First-principles data

| formula | space group | theory | remark | result |
|---|---|---|---|---|
| Sr₂ZnSbP | Cmc2₁ | r2SCAN+SOC | The undoped crystal's own electrons and holes change the coefficient by 10 μV/K or more up to 10¹⁸ per cm³ at 600 K and up to 10¹⁹ at 900 K, and the second set's often at heavier doping and lower temperature too. Those values hang on the gap, and on giving electrons and holes the same relaxation time. r2SCAN usually makes a gap too narrow. HSE06 gives these bands a gap of 0.62 eV | undoped Seebeck coefficient (a, 300 K) 401 μV/K; undoped Seebeck coefficient (a, 600 K) 225 μV/K; undoped Seebeck coefficient (a, 900 K) 169 μV/K; undoped Seebeck coefficient (b, 300 K) 534 μV/K; undoped Seebeck coefficient (b, 600 K) 358 μV/K; undoped Seebeck coefficient (b, 900 K) 292 μV/K |
| AgCu₃In₄Te₈ | P1 | HSE06+SOC | - | undoped Seebeck coefficient (600 K) -412 μV/K; undoped Seebeck coefficient (900 K) -266 μV/K |
| orthorhombic inverse perovskite Ca₃GeO | Pnma | r2SCAN+SOC | The undoped crystal's own electrons and holes change the coefficient by 10 μV/K or more up to 10¹⁸ per cm³ at 600 K and up to 10¹⁹ at 900 K, and the second set's often at heavier doping and lower temperature too. Those values hang on the gap, and on giving electrons and holes the same relaxation time. r2SCAN usually makes a gap too narrow. HSE06 gives these bands a gap of 0.65 eV | undoped Seebeck coefficient (a, 900 K) 24 μV/K |
| Sr₂Mg₂P₃ | C2/m | HSE06+SOC | - | undoped Seebeck coefficient (600 K) -46 μV/K; undoped Seebeck coefficient (900 K) -42 μV/K |
| MgGaRhO₄ | Imma | r2SCAN+SOC | The undoped crystal's own electrons and holes change the coefficient by 10 μV/K or more up to 10¹⁸ per cm³ at 900 K, and the second set's often at heavier doping and lower temperature too. Those values hang on the gap, and on giving electrons and holes the same relaxation time. r2SCAN usually makes a gap too narrow. HSE06 gives these bands a gap of 2.60 eV | undoped Seebeck coefficient (600 K) -553 μV/K; undoped Seebeck coefficient (900 K) -423 μV/K |
| HgCdO₂ | R3̄m | r2SCAN+SOC | The undoped crystal's own electrons and holes change the coefficient by 10 μV/K or more up to 10¹⁹ per cm³ at 900 K, and the second set's often at heavier doping and lower temperature too. Those values hang on the gap, and on giving electrons and holes the same relaxation time. r2SCAN usually makes a gap too narrow. HSE06 gives these bands a gap of 1.96 eV | undoped Seebeck coefficient (a, 600 K) -374 μV/K; undoped Seebeck coefficient (a, 900 K) -228 μV/K; undoped Seebeck coefficient (c, 600 K) -406 μV/K; undoped Seebeck coefficient (c, 900 K) -258 μV/K |
| HgCd2Te3 | Cmc21 | r2SCAN+SOC | The undoped crystal's own electrons and holes change the coefficient by 10 μV/K or more up to 10¹⁸ per cm³ at 600 K and up to 10¹⁹ at 900 K, and the second set's often at heavier doping and lower temperature too. Those values, of which some even have their sign reversed, hang on the gap, and on giving electrons and holes the same relaxation time. r2SCAN usually makes a gap too narrow. HSE06 gives these bands a gap of 0.76 eV | undoped Seebeck coefficient (c, 300 K) -682 μV/K; undoped Seebeck coefficient (c, 600 K) -334 μV/K; undoped Seebeck coefficient (c, 900 K) -224 μV/K |
| RhSbP | P21/c | r2SCAN+SOC | The undoped crystal's own electrons and holes change the coefficient by 10 μV/K or more up to 10¹⁸ per cm³ at 600 K and up to 10¹⁹ at 900 K, and the second set's often at heavier doping and lower temperature too. Those values hang on the gap, and on giving electrons and holes the same relaxation time. r2SCAN usually makes a gap too narrow. HSE06 gives these bands a gap of 0.71 eV | undoped Seebeck coefficient (third, 300 K) 398 μV/K; undoped Seebeck coefficient (third, 600 K) 3 μV/K; undoped Seebeck coefficient (third, 900 K) -63 μV/K |
| AgHgSBr | Pmma | r2SCAN+SOC | - | undoped Seebeck coefficient (900 K) -734 μV/K |
| Pt₂SeS | P4̄m2 | r2SCAN+SOC | The undoped crystal's own electrons and holes change the coefficient by 10 μV/K or more up to 10¹⁹ per cm³ at 600 K and up to 10²⁰ at 900 K, and the second set's often at heavier doping and lower temperature too. Those values hang on the gap, and on giving electrons and holes the same relaxation time. r2SCAN usually makes a gap too narrow. HSE06 gives these bands a gap of 1.38 eV | undoped Seebeck coefficient (a, 300 K) 288 μV/K; undoped Seebeck coefficient (a, 600 K) 116 μV/K; undoped Seebeck coefficient (a, 900 K) 58 μV/K; undoped Seebeck coefficient (c, 300 K) -582 μV/K; undoped Seebeck coefficient (c, 600 K) -183 μV/K; undoped Seebeck coefficient (c, 900 K) -129 μV/K |
| Sn₄TeS₃ | Pm | r2SCAN+SOC | The undoped crystal's own electrons and holes change the coefficient by 10 μV/K or more up to 10¹⁸ per cm³ at 600 K and up to 10¹⁹ at 900 K, and the second set's often at heavier doping and lower temperature too. Those values hang on the gap, and on giving electrons and holes the same relaxation time. r2SCAN usually makes a gap too narrow. HSE06 gives these bands a gap of 0.66 eV | undoped Seebeck coefficient (300 K) 73 μV/K; undoped Seebeck coefficient (600 K) 50 μV/K |
| ZnSb2 | P21/c | r2SCAN+SOC | The undoped crystal's own electrons and holes change the coefficient by 10 μV/K or more up to 10¹⁸ per cm³ at 600 K and up to 10¹⁹ at 900 K, and the second set's often at heavier doping and lower temperature too. Those values hang on the gap, and on giving electrons and holes the same relaxation time. r2SCAN usually makes a gap too narrow. HSE06 gives these bands a gap of 0.80 eV | undoped Seebeck coefficient (best conducting, 300 K) 118 μV/K; undoped Seebeck coefficient (best conducting, 600 K) 71 μV/K; undoped Seebeck coefficient (best conducting, 900 K) 37 μV/K; undoped Seebeck coefficient (second, 300 K) -117 μV/K; undoped Seebeck coefficient (second, 600 K) 55 μV/K; undoped Seebeck coefficient (second, 900 K) 81 μV/K |
| tellurium disulfide (TeS₂) | C2 | r2SCAN+SOC | - | undoped Seebeck coefficient (best conducting, 600 K) 774 μV/K; undoped Seebeck coefficient (best conducting, 900 K) 447 μV/K; undoped Seebeck coefficient (second, 600 K) -2 μV/K; undoped Seebeck coefficient (second, 900 K) 8 μV/K; undoped Seebeck coefficient (third, 600 K) 301 μV/K; undoped Seebeck coefficient (third, 900 K) 245 μV/K |
| TaIrSi | Pnma | HSE06+SOC | - | undoped Seebeck coefficient (a, 300 K) 0 μV/K; undoped Seebeck coefficient (a, 600 K) 0 μV/K; undoped Seebeck coefficient (a, 900 K) -2 μV/K; undoped Seebeck coefficient (b, 300 K) -8 μV/K; undoped Seebeck coefficient (b, 600 K) -14 μV/K; undoped Seebeck coefficient (b, 900 K) -17 μV/K |
| RbAgF3 | I4/mcm | r2SCAN+SOC | The undoped crystal's own electrons and holes change the coefficient by 10 μV/K or more up to 10²¹ per cm³ at 300 K, up to 10²¹ at 600 K and up to 10²¹ at 900 K, and the second set's often at heavier doping and lower temperature too. Those values, of which some even have their sign reversed, hang on the overlap, and on giving electrons and holes the same relaxation time. r2SCAN can close a real gap. HSE06 gives these bands no gap | undoped Seebeck coefficient (a, 300 K) -5 μV/K; undoped Seebeck coefficient (a, 600 K) -7 μV/K; undoped Seebeck coefficient (a, 900 K) -1 μV/K; undoped Seebeck coefficient (c, 300 K) -14 μV/K; undoped Seebeck coefficient (c, 600 K) -11 μV/K; undoped Seebeck coefficient (c, 900 K) -3 μV/K |
| Zn2Ge2As3P | C2 | HSE06+SOC | - | undoped Seebeck coefficient (best conducting, 900 K) -368 μV/K; undoped Seebeck coefficient (second, 900 K) -335 μV/K; undoped Seebeck coefficient (third, 900 K) -240 μV/K |
| Ba₂ZnBiSb | Cmc2₁ | r2SCAN+SOC | The undoped crystal's own electrons and holes change the coefficient by 10 μV/K or more up to 10¹⁸ per cm³ at 300 K, up to 10¹⁹ at 600 K and up to 10¹⁹ at 900 K, and the second set's often at heavier doping and lower temperature too. Those values, of which some even have their sign reversed, hang on the gap, and on giving electrons and holes the same relaxation time. r2SCAN usually makes a gap too narrow. HSE06 gives these bands a gap of 0.25 eV | undoped Seebeck coefficient (c, 300 K) -241 μV/K; undoped Seebeck coefficient (c, 600 K) -132 μV/K; undoped Seebeck coefficient (c, 900 K) -63 μV/K |
| Al₂SbP | I4̄2d | HSE06+SOC | - | undoped Seebeck coefficient (900 K) -339 μV/K |
| CaSn₄Te₅ | Immm | HSE06+SOC | - | undoped Seebeck coefficient (300 K) 148 μV/K; undoped Seebeck coefficient (600 K) 83 μV/K; undoped Seebeck coefficient (900 K) 66 μV/K |
| SrSbSe₂F | P4/nmm | HSE06+SOC | - | undoped Seebeck coefficient (900 K) -15 μV/K |
| tetraindium tritelluride (In₄Te₃) | Pnnm | r2SCAN+SOC | The undoped crystal's own electrons and holes change the coefficient by 10 μV/K or more up to 10¹⁸ per cm³ at 600 K and up to 10¹⁹ at 900 K, and the second set's often at heavier doping and lower temperature too. Those values, of which some even have their sign reversed, hang on the gap, and on giving electrons and holes the same relaxation time. r2SCAN usually makes a gap too narrow. HSE06 gives these bands a gap of 0.44 eV | undoped Seebeck coefficient (300 K) -31 μV/K; undoped Seebeck coefficient (600 K) -59 μV/K; undoped Seebeck coefficient (900 K) -100 μV/K |
| WMoSe₄ | Cmm2 | r2SCAN+SOC | The undoped crystal's own electrons and holes change the coefficient by 10 μV/K or more up to 10¹⁸ per cm³ at 900 K, and the second set's often at heavier doping and lower temperature too. Those values hang on the gap, and on giving electrons and holes the same relaxation time. r2SCAN usually makes a gap too narrow. HSE06 gives these bands a gap of 1.43 eV | undoped Seebeck coefficient (a, 600 K) -33 μV/K; undoped Seebeck coefficient (a, 900 K) 2 μV/K; undoped Seebeck coefficient (b, 600 K) -234 μV/K; undoped Seebeck coefficient (b, 900 K) -174 μV/K; undoped Seebeck coefficient (c, 600 K) -115 μV/K; undoped Seebeck coefficient (c, 900 K) -54 μV/K |
| Ba₄As₂S | I4̄2d | r2SCAN+SOC | - | undoped Seebeck coefficient (900 K) -396 μV/K |
| In8As7P | F-43m | HSE06+SOC | - | undoped Seebeck coefficient (300 K) -644 μV/K; undoped Seebeck coefficient (600 K) -310 μV/K; undoped Seebeck coefficient (900 K) -201 μV/K |
| MgBeSi₂As₄ | I4̄ | HSE06+SOC | - | undoped Seebeck coefficient (900 K) -232 μV/K |
| BeGeSb₂ | I4̄2d | r2SCAN+SOC | The undoped crystal's own electrons and holes change the coefficient by 10 μV/K or more up to 10¹⁹ per cm³ at 300 K, up to 10¹⁹ at 600 K and up to 10²⁰ at 900 K, and the second set's often at heavier doping and lower temperature too. Those values hang on the gap, and on giving electrons and holes the same relaxation time. r2SCAN usually makes a gap too narrow. HSE06 gives these bands a gap of 0.36 eV | undoped Seebeck coefficient (300 K) 22 μV/K; undoped Seebeck coefficient (600 K) 25 μV/K; undoped Seebeck coefficient (900 K) 23 μV/K |
| CdI2-type hafnium disulphide | - | HSE06+SOC | - | undoped Seebeck coefficient (900 K) -178 μV/K |
| ThGeS | I4/mmm | r2SCAN+SOC | The undoped crystal's own electrons and holes change the coefficient by 10 μV/K or more up to 10²¹ per cm³ at 300 K, up to 10²¹ at 600 K and up to 10²¹ at 900 K, and the second set's often at heavier doping and lower temperature too. Those values hang on the overlap, and on giving electrons and holes the same relaxation time. r2SCAN can close a real gap. HSE06 gives these bands no gap | undoped Seebeck coefficient (a, 600 K) 55 μV/K |
| TbIrSi3 | I4mm | r2SCAN+SOC | The undoped crystal's own electrons and holes change the coefficient by 10 μV/K or more up to 10²¹ per cm³ at 300 K, up to 10²¹ at 600 K and up to 10²¹ at 900 K, and the second set's often at heavier doping and lower temperature too. Those values hang on the overlap, and on giving electrons and holes the same relaxation time. In the DFT code and without spin-orbit coupling, HSE06 gives these bands no gap | undoped Seebeck coefficient (300 K) 2 μV/K; undoped Seebeck coefficient (600 K) 4 μV/K; undoped Seebeck coefficient (900 K) 5 μV/K |
| RuGa3 | P42/mnm | r2SCAN+SOC | The undoped crystal's own electrons and holes change the coefficient by 10 μV/K or more up to 10¹⁸ per cm³ at 600 K and up to 10¹⁹ at 900 K, and the second set's often at heavier doping and lower temperature too. Those values hang on the gap, and on giving electrons and holes the same relaxation time. HSE06 gives these bands a gap of 0.80 eV | undoped Seebeck coefficient (300 K) 447 μV/K; undoped Seebeck coefficient (600 K) 311 μV/K; undoped Seebeck coefficient (900 K) 236 μV/K |
| scandium sesquiselenide (Sc₂Se₃) | Fddd | r2SCAN+SOC | The undoped crystal's own electrons and holes change the coefficient by 10 μV/K or more up to 10¹⁸ per cm³ at 900 K, and the second set's often at heavier doping and lower temperature too. Those values hang on the gap, and on giving electrons and holes the same relaxation time. r2SCAN usually makes a gap too narrow. HSE06 gives these bands a gap of 1.30 eV | undoped Seebeck coefficient (600 K) -49 μV/K; undoped Seebeck coefficient (900 K) -50 μV/K |
| silver orthosilicate (Ag₄SiO₄) | P4₂/n | r2SCAN+SOC | The undoped crystal's own electrons and holes change the coefficient by 10 μV/K or more up to 10¹⁸ per cm³ at 900 K, and the second set's often at heavier doping and lower temperature too. Those values hang on the gap, and on giving electrons and holes the same relaxation time. r2SCAN usually makes a gap too narrow. HSE06 gives these bands a gap of 1.84 eV | undoped Seebeck coefficient (a, 600 K) -242 μV/K; undoped Seebeck coefficient (a, 900 K) -222 μV/K; undoped Seebeck coefficient (c, 600 K) -232 μV/K; undoped Seebeck coefficient (c, 900 K) -246 μV/K |